Computed values

AlB3P2Sb2 (Cmm2), pressure: 12 GPa
functional: MS1
density of states N(E) averaged over approximately EF ± 0.2 eV: 0.032 states/eV per atom

Rh3Mn2In (P4/mmm)
functional: r²SCAN
remark: doubtful
n(589 nm): 2.698

WB2S4(10-13) (P-6)
functional: r2SCAN+rVV10
remark: perhaps lowered by a distortion
surface formation energy: 1.1 J/m²

NiFe5 (Cmmm)
functional: r²SCAN
E_form: 0.0 eV/atom

OsTcSb4 (P2/m)
functional: r²SCAN
bulk elastic modulus: 125 GPa

zinc-blende gallium antimonide
functional: AM05
volume: 29 Å3/atom

Zn2Au2CuZr (P-3m1)
functional: r²SCAN
unscreened Drude plasma frequency ħω_p: 4.78 eV
lowest unscreened intraband plasma energy over electric-field directions: 4.40 eV
first (lowest) plasmon energy: 12.60 eV
plasmonic figure of merit −ε′/ε″ at 633 nm: 0.36
percentage of solar radiation absorbed by an opaque slab: 37 %
T_vis of a 10 nm film: 31 %

Zn2GeO4 (zinc germanate) (R-3), T/K = 300
functional: r²SCAN
lattice contribution to the thermal conductivity: 4.8 W/(m K)
lattice contribution to thermal conductivity in the isotopically pure limit: 4.8 W/(m K)
lattice thermal conductivity at a crystallite size of 100 nm: 3.3 W/(m K)
thermal diffusivity due to phonons: 2.0 mm²/s
isochoric volumetric heat capacity: 2.35 MJ/(m³ K)
heat-capacity-weighted mean anharmonic linewidth relative to frequency (%): 1.8

orthorhombic LaTiO3 (Pnma), Ru substituting for Ti, 1 in 8
functional: r2SCAN+rVV10
density of states N(E) averaged over approximately EF ± 0.4 eV: 0.274 states/eV per atom
degree of spin polarisation around EF: 79.92 %
total spin moment ms of the cell: 5.993 μB
largest atomic spin magnetic moment: 0.668 μB

CsAsSe2 (Pbca), nickel substituting for arsenic (Ni_{As}), under the most favorable growth conditions for the defect
functional: r2SCAN+rVV10 with HSE06 band edges
defect formation energy at mid-gap: 1.11 eV

MnSbF4 (I41/amd)
functional: r2SCAN+U shifted to the HSE06 gap
n(0): 2.16
electronic dielectric constant: 4.68
n(589 nm): 2.01
optical anisotropy Δn in the long-wavelength limit: 0.007
Δn(589 nm): 0.005
direct optical absorption onset E_onset at 1 μm⁻¹: 1.50 eV

HfRu2In (P4/mmm)
functional: GGA-PBEsol
Debye temperature derived from elastic moduli: 350.9 K

Ga8FeY2 (P4/mmm)
functional: r²SCAN
N(EF): 0.33 per eV per atom

MgSb2F8 (C2/m), ultrathin sheet, 1L nanosheet
functional: rVV10
cleavage energy Ecl: 0.5 J/m²

Ag3AuO2 (R-3m)
functional: r2SCAN+SOC
SOC-induced valence-band spin splitting: 0.00 meV
spin-splitting parameter α of the valence band: 0.00 eV Å
conduction band spin-splitting energy: 0.00 meV
coefficient α of the linear-in-k spin splitting in the conduction band: 0.00 eV Å

Nb2AlC(0001) (P63/mmc)/BaWO4(101) (I41/a) interface
functional: r2SCAN+rVV10
remark: this method failed a lab check: work of separation
work per unit area to separate the interface into two free surfaces: 1.05 J/m²